AlV2O4 (I41/amd); r2SCAN+U (remark: In frozen waves, with the same functional and other k-points, the mode nearest to the one at 254i cm⁻¹ lies at 235i, so that frequency is doubtful; In frozen waves, with the same functional and other k-points, the mode nearest to the one at 187i cm⁻¹ lies at 158i, so that frequency is doubtful); volumetric elastic modulus: 215 GPa
orthorhombic AsPSnZn (I212121, no. 24); r²SCAN; volumetric elastic modulus: 68 GPa; G-modulus: 39 GPa; modulus of elasticity in tension: 98.9 GPa